Computed values

Compound, Theory, Result
"rhombohedral NiS(11-20) covered by cubic Ir(111), fit 2", r2SCAN+rVV10, minimum interfacial distance 2.25 Å
tetragonal CaHCl(001) covered by cubic CoSi(100), r2SCAN+rVV10, minimum interfacial distance 2.47 Å; interfacial dipole 0.934 eV
orthorhombic Sr₂Sn(001) covered by monoclinic TaAs₂(20-1), r2SCAN+rVV10, minimum interfacial distance 2.76 Å; interfacial dipole 2.64 eV
cubic Ge(100) covered by tetragonal Ba₂ZrO₄(001), r2SCAN+rVV10, minimum interfacial distance 2.01 Å; interfacial dipole -4.18 eV
tetragonal BaTe₂(100) covered by orthorhombic ZrSi₂(001), r2SCAN+rVV10, minimum interfacial distance 2.69 Å; interfacial dipole -0.12 eV
tetragonal ZrO₂(001) covered by hexagonal NbAu₂(11-20), r2SCAN+rVV10, minimum interfacial distance 1.91 Å; interfacial dipole 0.491 eV
orthorhombic SiS₂(100) covered by orthorhombic Si₂N₂O(100), r2SCAN+rVV10, minimum interfacial distance 1.64 Å
"orthorhombic Cd₂GeAs₄(001) covered by cubic LaMg₃(110), fit 3", r2SCAN+rVV10, minimum interfacial distance 2.60 Å; interfacial dipole -0.796 eV
cubic Cu₃VSe₄(100) covered by cubic Ca(100), r2SCAN+rVV10, minimum interfacial distance 2.66 Å
orthorhombic TlF₃(010) covered by tetragonal ZrSiS(001), r2SCAN+rVV10, minimum interfacial distance 2.09 Å; interfacial dipole -2.28 eV
rhombohedral Sb₂Te₂Se(0001) covered by cubic Cr(111), r2SCAN+rVV10, minimum interfacial distance 2.70 Å; interfacial dipole -0.559 eV
cubic SrSe(100) covered by tetragonal BaTiO₃(100), r2SCAN+rVV10, minimum interfacial distance 2.52 Å